Calculated properties

MgZr2 intermetallic (No. 12) by DFT (PBEsol) (remark: doubtful: it relaxed to a cell whose proportions differ from the given one's by over 8%) → density of states within about 0.2 eV of the Fermi level 0.735 states/eV per atom, mean Fermi velocity 3.765 10⁵ m/s
calcium iridium ruthenium germanide CaIrRuGe2 (No. 119) by hybrid DFT (HSE06) → density of states within about 0.2 eV of the Fermi level 0.353 states/eV per atom, shear modulus (Hill average) 70.78 GPa, Young's modulus (Hill average) 178.6 GPa, elastic constant C11 251.5 GPa, elastic constant C12 72.90 GPa, elastic constant C13 74.51 GPa
LiIn7 (Fm-3m) by DFT (r2SCAN) (remark: doubtful) → density of states within about 0.2 eV of the Fermi level 0.398 states/eV per atom
Ti3Nb3Pt2 intermetallic (No. 155) by PBEsol+SOC → density of states within about 0.2 eV of the Fermi level 0.675 states/eV per atom